{"compound": "ordered Ga0.5Al1.5O3(0001) slab", "space_group": "R-3", "system": "Al termination above 3 O, Al and Al and, on the other side, Ga termination above 3 O", "method": "r2SCAN meta-GGA", "mean surface excess energy per unit area [J/m^2]": 1.52, "occupied surface-state level above the bulk VBM [eV]": 0.13, "bulk CBM minus lowest unoccupied surface-state energy [eV]": 1.25, "average isotropic surface stress (positive = tensile) [N/m]": -3.5}
{"compound": "CsVF6", "space_group": "R-3m", "method": "r2SCAN meta-GGA", "mean Cs Bader volume [Å^3]": 36.0, "mean V Bader volume [Å^3]": 5.7, "mean F Bader volume [Å^3]": 16.1}
{"compound": "La6AgSb5", "space_group": "I4/mmm", "method": "r2SCAN meta-GGA", "average volume per atom [A^3/atom]": 32.9}
{"compound": "a-Sn0.15Ge0.07As0.24Te0.54", "method": "r²SCAN with HSE06's shift", "remark": "a learned potential made the glass", "refractive index (1550 nm)": 4.765}
{"compound": "VSTe", "space_group": "R-3m", "method": "OFR2", "net magnetization [Bohr magnetons per atom]": 0.40}
{"compound": "LaYCu2O2Se2", "space_group": "P4mm", "method": "r2SCAN meta-GGA", "remark": "signs depend on the cell's orientation", "electrooptic constant r33 [pm/V]": -1.00, "electrooptic constant r13 [pm/V]": 0.96, "electrooptic constant r51 [pm/V]": -0.56}
{"compound": "Hg4Se3S", "space_group": "Amm2", "system": "-4.5% uniaxial strain along [010]", "method": "DFT (PBEsol)", "average volume per atom [A^3/atom]": 29.0}
{"compound": "Y4BiSb3", "space_group": "Pm-3m", "method": "HSE06 hybrid DFT", "calculated VBM–CBM gap [eV]": 0.00}
{"compound": "Li2YScS4", "space_group": "P2/m", "method": "r2SCAN meta-GGA", "mean atoms-in-molecules (AIM) charge on Li [e]": 0.91, "mean atoms-in-molecules (AIM) charge on Y [e]": 2.01, "mean atoms-in-molecules (AIM) charge on Sc [e]": 1.89, "mean atoms-in-molecules (AIM) charge on S [e]": -1.43}
{"compound": "C16H20N2", "space_group": "P2_1/c", "method": "r²SCAN+rVV10", "E_form [eV atom⁻¹]": -0.05}
{"compound": "Zr2RuO6", "space_group": "P2_1/c", "method": "r2SCAN meta-GGA", "net magnetization [Bohr magnetons per atom]": 0.00}
{"compound": "aluminum diboride", "space_group": "P6/mmm", "method": "r²SCAN+rVV10", "mean surface energy of the equilibrium morphology [J/m^2]": 1.71, "percentage of total facet area from the dominant form in the equilibrium morphology [%]": 45, "Wulff shape flatness": 1.46, "elongation of the crystal's equilibrium form": 1, "sphericity Ψ of the equilibrium particle shape": 0.93, "formation energy of a 5 nm nanoparticle [eV atom⁻¹]": 0.063}